- orthorhombic InSn5 (Cmmm): PET-OMat-S (machine-learned potential) (remark: doubtful: it relaxed to a cell whose proportions differ from the given one's by over 8%) unit cell volume 333.0 Å³, number of formula units Z 2
- Tl3NbO4 (Imm2): DFT (r2SCAN) unit cell volume (16 atoms) 342.6 Å³
- In4SbTe3 (I4/mmm): DFT (r2SCAN) unit cell volume (16 atoms) 473.0 Å³
- triclinic MgFeSn2O6 (P1): r2SCAN+U unit cell volume 115.1 Å³, number of atoms in the cell 10
- TaFeSi2 (Pbam): DFT (r2SCAN) unit cell volume (48 atoms) 621.1 Å³
- tetragonal WMo5Al2 (P-4m2): DFT (r2SCAN) unit cell volume 121.3 Å³, number of formula units Z 1
- cubic BaPt (Fm-3m): DFT (r2SCAN) unit cell volume (8 atoms) 261.0 Å³
- orthorhombic BaSi6 (Cmcm): PET-OMat-S (machine-learned potential) unit cell volume 568.8 Å³, number of atoms in the cell 28, volume per atom 20.31 Å³
- tetragonal GdNi9Si4 (I4/mcm): PBE+U unit cell volume 689.9 Å³, number of atoms in the cell 56
- tetragonal SiGe3 (P-4m2): GFN1-xTB (tight binding) unit cell volume (4 atoms) 94.88 Å³, volume per atom 23.72 Å³
- orthorhombic Rb3I2Cl (Cmcm): hybrid DFT (HSE06) unit cell volume 1120 Å³, number of atoms in the cell 24
- tetragonal Y2ScInN4 (P4mm): PET-OMAD-S (machine-learned potential) unit cell volume 105.2 Å³, number of formula units Z 1
- tetragonal niobium diboride (NbB2) (I41/amd): DFT (r2SCAN) unit cell volume (12 atoms) 110.5 Å³, volume per atom 9.210 Å³
- Zn3Lu4Ga (P4/mmm): PET-OMAD-S (machine-learned potential) unit cell volume (8 atoms) 161.6 Å³, volume per atom 20.20 Å³
- wolframite-type scandium tantalate: r2SCAN+rVV10 unit cell volume 138.6 Å³, number of formula units Z 2
- cubic CaLaMg2 (Fm-3m): DFT (r2SCAN) unit cell volume (16 atoms) 503.2 Å³
- Tl2V3HS6 (P63/mcm): r2SCAN+rVV10 unit cell volume (Z = 2) 445.4 Å³
- orthorhombic TaCuGe (Pnma): r2SCAN+SOC unit cell volume (Z = 4) 174.8 Å³
- orthorhombic Ca3S5O (Imm2): hybrid DFT (HSE06) unit cell volume (Z = 2) 407.5 Å³
- tetragonal tungsten trisulfide (WS3) (P4/ncc): PET-OMat-S (machine-learned potential) (remark: doubtful: it relaxed to a cell whose proportions differ from the given one's by over 8%) unit cell volume 446.4 Å³, number of formula units Z 4
- W2Ru4IrPt (Amm2): MACE-MPA-0 (machine-learned potential) unit cell volume 234.0 Å³, number of formula units Z 2
- tetragonal MgCrRh2 (P4/mmm): r2SCAN-L unit cell volume 57.07 Å³, number of atoms in the cell 4
- trigonal HgMn3Se3Te (P3m1): DFT (PBEsol) (remark: not the ground state) unit cell volume (Z = 1) 214.4 Å³, volume per atom 26.79 Å³
- orthorhombic NbMo2C (Cmcm): r2SCAN+SOC unit cell volume (16 atoms) 212.6 Å³